Calculated properties

Within r2SCAN, cubic PdAsTe [P213] is found to have a colour CIELAB (L*) of 77, a colour CIELAB (a*) of 4, a colour CIELAB (b*) of -6 and a colour CIELAB (C*) of 8.